DFT results

Formula, Symmetry, Case, Theory, Remark, Result
Bi₂HgSe₄, R3̄m, (0001) facet, r²SCAN+rVV10, -, surface energy per unit area 0.16 J/m²
amorphous Ni₅₁Si₂₁N₂₈ (at.%), -, -, r2SCAN meta-GGA, a learned potential made the glass; the alloy has partly unmixed, specific heat capacity in the harmonic approximation at 100 K 0.231 J/g·K; specific heat capacity in the harmonic approximation at 150 K 0.330 J/g·K; specific heat capacity in the harmonic approximation at 200 K 0.399 J/g·K; specific heat capacity in the harmonic approximation at 250 K 0.449 J/g·K; specific heat capacity in the harmonic approximation at room temperature 0.486 J/g·K; specific heat capacity in the harmonic approximation at 400 K 0.534 J/g·K